DFT results

37.9Al2O3·62.1SiO2 glass was studied in a learned potential, where its ρ_mass equals 2.545 g cm⁻³, its number of atoms per unit volume equals 75.820 atoms/nm³ and its average cation CN equals 4.186.
B3N2Sb [P-4m2] was studied in DFT (r2SCAN), where its mass per unit volume equals 5.279 g cm⁻³, its mean nearest-neighbour distance equals 1.829 Å, its a-axis lattice constant equals 2.706 Å, its c lattice constant equals 15.65 Å and its average N-site bond length (4 nearest neighbors) equals 1.608 Å.
trinickel silicide [P6_3/mmc] was studied in DFT (r2SCAN), where its mass per unit volume equals 8.13 g cm⁻³, its energy relative to competing phases equals 31 meV per atom, its energy of cohesion equals 5.06 eV atom⁻¹ and its total DOS at the Fermi energy equals 0.49 per eV per atom. Experimentally, Ni3Si (Cu3Au type, Pm-3m) has a density of 7.905 g/cm³.
Within DFT-PBEsol, SrPt2Cd3 [P6/mmm] is found to have a mass per unit volume of 10.54 g cm⁻³, a mean nearest-neighbour distance of 2.865 Å, an a-axis lattice constant of 5.801 Å, a c lattice constant of 4.407 Å and an average Cd-site bond length (8 nearest neighbors) of 2.834 Å.
ordered In0.5Ga0.5Se [R3m] was studied in DFT-PBEsol, where its mass per unit volume equals 6.385 g cm⁻³, its mean nearest-neighbour distance equals 2.741 Å, its a-axis lattice constant equals 3.818 Å, its c lattice constant equals 21.16 Å and its average Ga-site bond length (6 nearest neighbors) equals 2.664 Å.
Within r²SCAN+rVV10, InNbS2 [P-6m2] is found to have a mass per unit volume of 5.53 g cm⁻³, an energy relative to competing phases of -22 meV per atom, an energy of cohesion of 4.95 eV atom⁻¹ and a total DOS at the Fermi energy of 0.35 per eV per atom.
Dy3Cu3Sb4 [I-43d] was studied in DFT (r2SCAN), where its mass per unit volume equals 8.92 g cm⁻³ and its energy relative to competing phases equals -5 meV per atom.
Within r²SCAN+D3(BJ), ZrVBr6 [P-31m] is found to have a mass per unit volume of 4.271 g cm⁻³, a mean nearest-neighbour distance of 2.615 Å, an a-axis lattice constant of 6.630 Å, a c lattice constant of 6.349 Å and an average Zr-site bond length (6 nearest neighbors) of 2.637 Å.
Within DFT (r2SCAN), Y17FeZr6O36 [P1] is found to have a mass per unit volume of 5.20 g cm⁻³, an energy relative to competing phases of 125 meV per atom and an energy of cohesion of 7.14 eV atom⁻¹.
Within r²SCAN+rVV10, In2Ge3Sb2 [Pc] is found to have a mass per unit volume of 5.59 g cm⁻³, an energy relative to competing phases of 78 meV per atom and an energy of cohesion of 3.33 eV atom⁻¹.
Tc2FeB2 [P4/mbm] was studied in DFT (r2SCAN), where its mass per unit volume equals 8.97 g cm⁻³, its energy relative to competing phases equals 11 meV per atom, its energy of cohesion equals 6.24 eV atom⁻¹ and its total DOS at the Fermi energy equals 0.57 per eV per atom.
Within r²SCAN+rVV10, Ni2ZrS4 [P2/m] is found to have a mass per unit volume of 4.64 g cm⁻³, an energy relative to competing phases of 22 meV per atom and an energy of cohesion of 5.05 eV atom⁻¹.
Within DFT (r2SCAN), Rh3PtIn2Sb2 [P2/m] is found to have a mass per unit volume of 10.46 g cm⁻³, an energy relative to competing phases of 49 meV per atom, an energy of cohesion of 4.49 eV atom⁻¹ and a total DOS at the Fermi energy of 0.44 per eV per atom.
Within DFT (r2SCAN), Ti3WN6 [Fdd2] is found to have a mass per unit volume of 6.20 g cm⁻³, an energy of cohesion of 6.22 eV atom⁻¹ and a total DOS at the Fermi energy of 0.05 per eV per atom.
TaGeAs [P4/nmm] was studied in DFT (r2SCAN), where its mass per unit volume equals 10.74 g cm⁻³, its energy relative to competing phases equals 33 meV per atom, its energy of cohesion equals 5.29 eV atom⁻¹ and its total DOS at the Fermi energy equals 0.26 per eV per atom.
Within DFT (r2SCAN), delafossite SmCuO2 is found to have a mass per unit volume of 6.20 g cm⁻³ and an energy relative to competing phases of 35 meV per atom.
Within r²SCAN+D4, GeSb2Po2Te2 [R-3m] is found to have a mass per unit volume of 7.27 g cm⁻³.
Within DFT (r2SCAN), Sr3Pd3Ga2 [Pnma] is found to have a mass per unit volume of 6.12 g cm⁻³, an energy relative to competing phases of -3 meV per atom, an energy of cohesion of 3.64 eV atom⁻¹ and a total DOS at the Fermi energy of 0.34 per eV per atom.
Within r²SCAN+rVV10, ordered WBSe2.75S0.25 [P-3m1] is found to have a mass per unit volume of 7.46 g cm⁻³, an energy relative to competing phases of 9 meV per atom and an energy of cohesion of 5.06 eV atom⁻¹.
Within r²SCAN+rVV10, YPtTiTe5 [P2_1/m] is found to have a mass per unit volume of 7.25 g cm⁻³, an energy relative to competing phases of 70 meV per atom, an energy of cohesion of 4.39 eV atom⁻¹ and a total DOS at the Fermi energy of 0.22 per eV per atom.
Within r²SCAN+rVV10, Zn2Ga2S5 [C2] is found to have a mass per unit volume of 3.89 g cm⁻³, an energy relative to competing phases of 20 meV per atom and an energy of cohesion of 3.65 eV atom⁻¹.
Within DFT (r2SCAN), HfW2GaC2 [P6_3/mmc] is found to have a mass per unit volume of 13.81 g cm⁻³, an energy relative to competing phases of 92 meV per atom, an energy of cohesion of 7.08 eV atom⁻¹ and a total DOS at the Fermi energy of 0.52 per eV per atom.
Sc6Si10O29 [C2] was studied in DFT (r2SCAN), where its mass per unit volume equals 3.26 g cm⁻³, its energy relative to competing phases equals 27 meV per atom and its energy of cohesion equals 6.71 eV atom⁻¹.
Within DFT-PBEsol, Zr5NiSb3 [P6_3/mcm] is found to have a mass per unit volume of 8.11 g cm⁻³, an energy relative to competing phases of -42 meV per atom and a total DOS at the Fermi energy of 0.71 per eV per atom.